Computed values

amorphous hafnium yttrium oxide (Hf₀.₆Y₀.₄O₁.₈) | r2SCAN+rVV10 (remark: a learned potential made the glass) | mass density (ρ) 7.82 g/cm^3
tetragonal SrVO₃ (space group I4/mcm, no. 140) | r2SCAN+U | calculated density 5.39 g/cm^3
tetragonal Al₂VO₄ (space group P4₁22, no. 91) | r2SCAN meta-GGA | calculated density 4.21 g/cm^3 | energy above the lowest-energy combination of other phases 36 meV per atom | E_coh per atom 6.31 eV/atom
Ac4Cd3In5 (space group P3m1) | DFT (PBEsol) | calculated density 8.61 g/cm^3 | energy above the lowest-energy combination of other phases 0 meV per atom | DOS(EF) 0.37 per eV per atom
Ti₇B₃ amorphous alloy | r2SCAN meta-GGA (remark: a learned potential made the glass) | mass density (ρ) 4.48 g/cm^3
cubic HfZrW₄ (space group F-43m, no. 216) | r2SCAN meta-GGA | calculated density 15.16 g/cm^3 | average nearest-neighbour interatomic distance 2.844 Å | unit-cell parameter a 7.608 Å | ⟨d⟩ from the W site to its 6 NNs 2.690 Å
orthorhombic GeSi₂O₂ (space group P222₁, no. 17), nonmagnetic calculation | r2SCAN meta-GGA | calculated density 3.20 g/cm^3 | E_coh per atom 5.52 eV/atom
tetragonal SrMg₂Si (space group P4/nmm, no. 129) | r2SCAN meta-GGA (remark: elastically unstable) | calculated density 2.62 g/cm^3
Ta-Au-Ti amorphous alloy (35 at.% Au and 9 at.% Ti, balance Ta) | r2SCAN meta-GGA (remark: a learned potential made the glass; some cells are partly ordered) | mass density (ρ) 16.0 g/cm^3
orthorhombic NaBaSi (space group Cmcm, no. 63) | r2SCAN+rVV10 | calculated density 3.11 g/cm^3 | energy above the lowest-energy combination of other phases 32 meV per atom | E_coh per atom 3.06 eV/atom | DOS(EF) 0.36 per eV per atom
tetragonal Y₂Ni₃TlGe₄ (space group P-4m2, no. 115) | r2SCAN meta-GGA | calculated density 8.104 g/cm^3 | average nearest-neighbour interatomic distance 2.539 Å | average bond length from Tl to its 8 closest atoms 2.785 Å
ZnRh2SiS6 (space group P41212) | r2SCAN+rVV10 | calculated density 4.62 g/cm^3 | energy above the lowest-energy combination of other phases -1 meV per atom | E_coh per atom 4.41 eV/atom
cubic Ce₃Pd₃Bi₄ (space group I-43d, no. 220) | r2SCAN+rVV10 | calculated density 10.3 g/cm^3
orthorhombic LuZr₂N₃ (space group Immm, no. 71) | r2SCAN meta-GGA | calculated density 8.90 g/cm^3 | energy above the lowest-energy combination of other phases 11 meV per atom | E_coh per atom 6.98 eV/atom | DOS(EF) 0.25 per eV per atom
trigonal Sr₂Ca (space group P-3m1, no. 164) | r2SCAN meta-GGA | calculated density 2.29 g/cm^3
Ruddlesden–Popper Ba₃Sn₂O₇ | r2SCAN meta-GGA | calculated density 6.81 g/cm^3 | energy above the lowest-energy combination of other phases -1 meV per atom | E_coh per atom 5.26 eV/atom